Computed values

PBE gives BeC3Zr3 (space group R3m) a magnetic moment of 0.00 μB/atom. PBEsol gives Al4Cu (space group I4/mmm) a lattice constant a of 2.821 Å, a lattice constant c of 18.76 Å, a density of 3.815 g/cm³ and a mean distance to the nearest neighbour of 2.680 Å. PBEsol gives PPtSr (space group P-6m2) a phonon-limited resistivity at 300 K along the best direction of 19.31 μΩ cm, a ratio of the highest to the lowest resistivity by direction of 12.88, a phonon-limited resistivity at 77 K by Ziman's formula of 4.98 μΩ cm, a rise of the phonon-limited resistivity with temperature at 300 K of 0.36 % per K, a Drude lifetime of the electrons at 300 K of 6.9 fs and a plasma energy in PBEsol of 5.05 eV. PBEsol gives AlPt2Ta (space group P4/mmm) an elastic Debye temperature of 275.4 K. r2SCAN predicts that SnF2 (space group P4/nmm) has a formation energy of -2.33 eV/atom. Experimentally, SnF2 (C2/c) has a formation enthalpy of -648.5 kJ/mol (298.15 K). r2SCAN gives GdRu3Si2 (space group P6/mmm) a density of 8.88 g/cm³, an energy above competing phases of 104 meV/atom, a cohesive energy of 6.06 eV/atom and a states at Fermi level of 0.58 per eV per atom. PET-OMat-S (machine-learned potential) predicts that AlB2-type B2Mg (space group P6/mmm) has a lowest optical phonon at the zone centre (negative if imaginary) of 324.5 cm⁻¹. rev-vdW-DF2 gives HfSSe (space group P2/m) (-3% biaxial strain in the (100) plane) a lowest optical phonon at the zone centre (negative if imaginary) of 39.40 cm⁻¹. Boltzmann equation in r2SCAN+rVV10 gives LaPaN2Se (space group Amm2) (temperature: 300) a mean lattice thermal conductivity at 300 K by the Boltzmann equation in r2SCAN of 11.30 W/(m K). the learned potential PET-MAD, at its own relaxed structure and not DFT's predicts that ZrTiSn (space group P63/mmc) has a volume in a learned potential, at its own relaxed structure of 20.17 Å³ per atom, a formation energy in a learned potential, at its own relaxed structures of -0.504 eV per atom and an energy above rivals in a learned potential, at its own relaxed structures of 20 meV per atom. r2SCAN gives Y3Ru (space group Pnma) a volume of 26.9 Å³/atom. r2SCAN+rVV10 gives AgBi2BrS3 (space group P21/m) (remark: without LO-TO splitting) a highest zone-center phonon of 273 cm-1.